Computed values

[LDA] NaSrSb (space group P63/mmc, #194): conventional cell volume = 179.7 Å³, number of atoms in the cell = 6